Calculated properties

Al₂CaLi₂O₂N₂ in No. 84 by an estimate of Ce³⁺'s light (r2SCAN+U ΔSCF and a learned potential's force constants, scaled to measurement) -> estimated Ce³⁺ 5d→4f emission energy 2.32 eV
MgCaGeO₄ in No. 62 by an estimate of Ce³⁺'s light (r2SCAN+U ΔSCF and a learned potential's force constants, scaled to measurement) -> estimated Ce³⁺ 5d→4f emission energy 2.86 eV